Q: What does r2SCAN+rVV10 give for NaCaRuCl6 (P-31c)?
A: The cell volume V (18 atoms) is 436.1 Å³.

Task: estimate the r2SCAN+SOC result for Mo4CuPt3 (Amm2).
Answer: cell volume V (Z = 2) 236.6 Å³ and volume per atom 14.79 Å³

Q: What does DFT-PBEsol give for LiNi2Al4 (R-3m)?
A: The cell volume V (hexagonal axes, Z = 3) is 282.2 Å³.

Task: estimate the rev-vdW-DF2 result for CB4Cl6O (R3m).
Answer: cell volume V (hexagonal axes, 36 atoms) 756.2 Å³

Q: What does DFT-PBE give for Nb2FeGe4 (Cmcm)?
A: The cell volume V (28 atoms) is 453.0 Å³.

Task: estimate the r2SCAN-L result for Ni3S4 (Fd-3m).
Answer: cell volume V (56 atoms) 843.9 Å³

Q: What does MACE-MPA-0 (machine-learned potential) give for Sr2HfRuO6 (P4/mcc)?
A: The cell volume V is 266.7 Å³ and the number of formula units Z is 2.

Task: estimate the DFT-r2SCAN result for Y2Hg2In (P4/mbm).
Answer: cell volume V 254.5 Å³ and number of formula units Z 2

Task: estimate the DFT-r2SCAN result for SrLaSi3 (Cmcm).
Answer: cell volume V (Z = 4) 476.8 Å³ and volume per atom 23.84 Å³

Task: estimate the DFT-r2SCAN result for PdLiIn2 (Fm-3m).
Answer: cell volume V 281.6 Å³ and number of atoms in the cell 16

Task: estimate the DFT-PBE result for MgCd2Pr (Fm-3m).
Answer: cell volume V 402.6 Å³, number of formula units Z 4 and volume per atom 25.16 Å³

Q: What does DFT-PBE give for SrBiO2Br (Cmcm)?
A: The cell volume V is 442.0 Å³ and the number of formula units Z is 4.

Task: estimate the MACE-MPA-0 (machine-learned potential) result for LaAgGaIn (F-43m).
Answer: cell volume V (16 atoms) 374.6 Å³

Q: What does DFT-r2SCAN give for Hf2WRe2Os (P4/mmm)?
A: The cell volume V (Z = 1) is 99.36 Å³.

Q: What does DFT-r2SCAN give for SnPb5S3TeSe2 (Cm)?
A: The cell volume V (24 atoms) is 692.8 Å³ and the volume per atom is 28.87 Å³.

Q: What does DFT (LDA) give for KNaCuAs (Ama2)?
A: The cell volume V (Z = 4) is 365.3 Å³.

Task: estimate the DFT-r2SCAN result for CuAl2-type AgIn2.
Answer: cell volume V (Z = 4) 268.9 Å³

Q: What does DFT-r2SCAN give for MgAu3 (P63/mmc)?
A: The cell volume V (8 atoms) is 138.4 Å³ and the volume per atom is 17.30 Å³.

Task: estimate the PET-OMAD-S (machine-learned potential) result for galena (lead(II) sulfide) (Fm-3m).
Answer: cell volume V 205.9 Å³ and number of atoms in the cell 8

Q: What does EAM (force field) give for Co3Ni4Fe (P2/m)?
A: The cell volume V (8 atoms) is 88.52 Å³.

Q: What does DFT-PBEsol give for TaVS5 (Cmmm)?
A: The cell volume V is 869.7 Å³ and the number of atoms in the cell is 28.

Task: estimate the PET-OMat-S (machine-learned potential) result for Hf4InC2As (P-6m2).
Answer: cell volume V 134.9 Å³, number of formula units Z 1 and volume per atom 16.86 Å³

Task: estimate the DFT-PBEsol result for FePtNi3 (Cm).
Answer: cell volume V (Z = 2) 118.1 Å³

Task: estimate the SevenNet-l3i5+D3(BJ) (machine-learned potential) result for LaHCl2 (R3m).
Answer: cell volume V (hexagonal axes) 265.3 Å³ and number of formula units Z 3